Compound, Symmetry, Case, Functional, Seebeck coefficient at 600 K and an electron concentration of 10²¹ cm⁻³ with a scattering rate proportional to the density of states [uV/K], Thermopower at 600 K for hole doping of 10²¹ cm⁻³ in the DOS scattering model [uV/K]
orthorhombic RuS2 (ruthenium(IV) sulfide), Pnnm, "temperature: 600, bands: hse06, doping: 21", "Boltzmann transport with scattering in proportion to the density of states (r²SCAN's bands fitted to HSE06's, with spin-orbit coupling)", -2, 72